Computed values

Ca-Zn-Al compound Ca2ZnAl (space group #123) by r2SCAN => magnitude of the Zn quadrupole coupling constant 3.67 MHz, highest Zn NQR frequency 1.10 MHz, EFG Vzz (Al) -1.42 ×10²¹ V/m², quadrupole asymmetry parameter for aluminum 0.00, magnitude of the Al quadrupole coupling constant 5.04 MHz, highest Al NQR frequency 1.51 MHz
MnPd2Ag (space group I4/mmm) by r2SCAN => magnitude of the Pd quadrupole coupling constant 78.9 MHz, highest Pd NQR frequency 23.7 MHz, EFG Vzz (Ag) -3.86 ×10²¹ V/m², quadrupole asymmetry parameter for silver 0.00